tetragonal BaGeAs₂ (space group I4̄2d) | r2SCAN+rVV10 shifted to the HSE06 gap | ordinary refractive index at 589 nm: 4.32 | c-axis refractive index at 589 nm: 3.64
Zr2W3Si4 (space group Pnma) | r2SCAN | EFG V_zz (Zr): -1.64 ×10²¹ V/m² | asymmetry parameter η of the Zr EFG tensor: 0.57 | magnitude of C_Q(Zr): 6.97 MHz | maximum zirconium nuclear quadrupole resonance (NQR) frequency: 1.98 MHz
orthorhombic CuAgIn₂ (space group Imm2) | r2SCAN | volume-specific absorption cross-section σ_abs/V of a small sphere in H₂O (400–700 nm): 10 μm²/μm³ | volume-specific absorption cross-section σ_abs/V of a small sphere in H₂O (700–1350 nm): 2.8 μm²/μm³
tetragonal FePdPtZn (space group I4̄m2) | r2SCAN | partial DOS of Fe 3d states at E_F per eV and Fe atom: 0.57 | partial DOS of Pd 4d states at E_F per eV and Pd atom: 0.21 | partial DOS of Pt 5d states at E_F per eV and Pt atom: 0.18 | partial DOS of Zn 3d states at E_F per eV and Zn atom: 0.006
tetragonal Ni₄Cu₄Ga (space group I4/mmm) | r2SCAN | partial DOS of Ni 3d states at E_F per eV and Ni atom: 0.82 | partial DOS of Cu 3d states at E_F per eV and Cu atom: 0.12 | partial DOS of Ga 4s states at E_F per eV and Ga atom: 0.065 | partial DOS of Ga 4p states at E_F per eV and Ga atom: 0.27
rhombohedral La₂Rh₃In (space group R3̄m) | r2SCAN | N(E_F): 0.41 per eV per atom
tetragonal La₅Ru₂Ag (space group I4/mcm) | r2SCAN | La 5d electron count per atom (filled states): 2.2 | occupied La 5d band center relative to the Fermi level: -1.83 eV | La 4f electron count per atom (filled states): 0.2 | occupied La 4f band center relative to the Fermi level: -1.59 eV | Ru 4d electron count per atom (filled states): 7.4 | occupied Ru 4d band center relative to the Fermi level: -2.06 eV
hexagonal Zr₃Ru₃Si₂Ge (space group P6̄2c) | HSE06 (remark: doubtful: it includes the strain energy of another functional's geometry) | energy relative to the P6̄2m ordering with 50% unlike pairs: -54.64 meV atom⁻¹
tetragonal Cs₃AgF₇ (space group P4/mbm) | r2SCAN | EFG V_zz (Ag): 18.2 ×10²¹ V/m² | asymmetry parameter η of the Ag EFG tensor: 0.05
cubic ZnCu₄In (space group F4̄3m) | PET-OMat-S (machine-learned potential) | frequency of the lowest Γ-point optical mode (negative values denote imaginary frequencies): 54.18 cm-1
monoclinic La₂AgIn₂ (space group C2/m) | r2SCAN | real part of the dielectric constant at a wavelength of 633 nm: -1.1 | imaginary part of the relative permittivity at 633 nm: 18
monoclinic ZrSnSi₂O₇ (space group C2) | r2SCAN | powder SHG coefficient: 3.34 pm/V | maximum second-order NLO coefficient d for co-polarized fundamental and SH waves: 6.56 pm/V | Miller's delta: 0.136 pm/V